First-principles data

According to r²SCAN with HSE06 band edges, the gallium self-interstitial in Ga2O4Sr (P21) (at the chemical potential limit most favorable to the defect) (remark: further charges may be stable) has a formation energy with Fermi level at valence band top (charge +3) of -7.30 eV, a formation energy with Fermi level at valence band top (charge +2) of -4.25 eV and a formation energy with Fermi level at valence band top (charge +1) of -1.77 eV.
According to r²SCAN with HSE06 band edges, substitutional lithium on the strontium site in C2N2S2Sr (C2/c) (in equilibrium with the competing phases the host would decompose into) (remark: further charges may be stable) has a formation energy with Fermi level at valence band top (charge 0) of 1.73 eV and a formation energy with Fermi level at valence band top (charge -1) of 3.05 eV.
According to r²SCAN+rVV10 with HSE06 band edges, P on S's site in KNdS2 (R-3m) (in the growth that favours it most) (remark: further charges may be stable) has a formation energy with Fermi level at valence band top (charge +3) of -0.69 eV, a formation energy with Fermi level at valence band top (charge +2) of 0.05 eV, a formation energy with Fermi level at valence band top (charge +1) of 0.87 eV, a formation energy with Fermi level at valence band top (charge 0) of 1.46 eV and a formation energy with Fermi level at valence band top (charge -1) of 2.95 eV.
At the r²SCAN with HSE06 band edges level, a phosphorus monovacancy in As3Mg2PSi2 (C2) (at the chemical potential limit most favorable to the defect) (remark: further charges may be stable) shows a formation energy with Fermi level at valence band top (charge +3) of 1.65 eV, a formation energy with Fermi level at valence band top (charge +2) of 1.82 eV, a formation energy with Fermi level at valence band top (charge +1) of 1.85 eV, a formation energy with Fermi level at valence band top (charge 0) of 2.71 eV, a formation energy with Fermi level at valence band top (charge -1) of 3.86 eV and a formation energy with Fermi level at valence band top (charge -2) of 6.21 eV.
At the r²SCAN with HSE06 band edges level, interstitial F in tetragonal YOF (P4/nmm) (in the growth that favours it most) (remark: further charges may be stable) shows a formation energy with Fermi level at valence band top (charge +1) of 3.13 eV and a formation energy with Fermi level at valence band top (charge -1) of 3.50 eV.
According to r²SCAN with HSE06 band edges, substitutional lithium on the zinc site in stannite Cu2S4SnZn (at the chemical potential limit most favorable to the defect) (remark: further charges may be stable) has a formation energy with Fermi level at valence band top (charge -1) of 0.84 eV.
According to r²SCAN with HSE06 band edges, As on S's site in Ir2S3 (Pbcn) (site 8d at 0.15 0.11 0.39, in the growth that favours it most) has a formation energy with Fermi level at valence band top (charge 0) of 1.94 eV and a formation energy with Fermi level at valence band top (charge -1) of 1.98 eV.
At the r²SCAN+rVV10 with HSE06 band edges level, a tellurium monovacancy in Ag2SiTe3 (Cc) (4a site at x = 0.39, y = 0.42, z = 0.11, growth conditions giving the lowest defect formation energy) shows a formation energy with Fermi level at valence band top (charge 0) of 1.11 eV, a formation energy with Fermi level at valence band top (charge -1) of 2.06 eV, a formation energy with Fermi level at valence band top (charge -2) of 3.32 eV, a formation energy with Fermi level at valence band top (charge -3) of 4.64 eV and a formation energy with Fermi level at valence band top (charge -4) of 5.74 eV.